DFT results

crystal	space group	case	method	result
SnIr$_2$Sr$_2$	C2/c	-	r2SCAN meta-GGA	plasma energy 1.68 eV; rms Fermi velocity ⟨v_F²⟩^(1/2) 3.66 ×10⁵ m/s; ρ$_0$ × λ 68.9 ×10⁻¹⁶ Ω m²; ħω_p,min 1.24 eV; maximum Drude plasma frequency 2.26 eV; resistivity–mean free path product along the best axis 39.9 ×10⁻¹⁶ Ω m²
GaCu$_4$Pd$_7$	P-3m1	-	PET-OMAD-S (machine-learned potential)	E$_f$ -0.22 eV/atom
ZrAg$_2$F$_8$	P-3m1	-	HSE06 hybrid DFT	largest unsigned sphere-projected magnetic moment among silver sites 0.58 μ_B
ScBiO$_4$	Cmmm	fluorine replacing oxygen (FO), Wyckoff position 4g (0.31, 0, 0), in equilibrium with the host's decomposition products	r2SCAN with HSE06 band edges	formation energy with the Fermi level at midgap -0.23 eV